Computed values

tetragonal InPuOTe2 in P4/nmm
functional: r²SCAN+rVV10
volume: 26.1 Å3/atom

NbAuGa in P63/mmc
functional: GGA-PBEsol
volume: 16.4 Å3/atom

HfSn4Se10 in P-3m1, +1.5% biaxial strain in the (0001) plane
functional: r²SCAN+D3(BJ)
volume: 26.5 Å3/atom

tetragonal NaAgCdGeO4 in I-4
functional: HSE
volume: 14.8 Å3/atom